- Mg2TiAlB8 in Pmmm, spin-orbit: if heavy: phonons alone in r2SCAN, at 300 K phonon-limited resistivity at 300 K 12.50 μΩ cm, mean free path of electrons at 300 K in r2SCAN, with any correction for spin-orbit coupling 18.1 nm
- Sc4TiB4N3 in P-3m1, spin-orbit: if heavy: phonons alone in r2SCAN, at 300 K phonon-limited resistivity at 300 K 32.04 μΩ cm, mean free path of electrons at 300 K in r2SCAN, with any correction for spin-orbit coupling 11.4 nm